First-principles data

hybrid DFT (HSE06) predicts that CsRbAgBi (space group P2_1/m, monoclinic) has a compression modulus of 14 GPa.